Computed values

tetragonal LaAg4Si2 (I4/mmm) was studied in r2SCAN+D3(BJ)-ATM+SOC, where its volume per atom equals 19 Å^3/atom.

Within GAM, stannite-type Cu2CdGeTe4 is found to have a volume per atom of 32 Å^3/atom.